Q: What does r²SCAN+rVV10 give for CuNb4Te2Se6 (C2/m, monoclinic)?
A: The calculated band gap with spin-orbit coupling is 0.00 eV.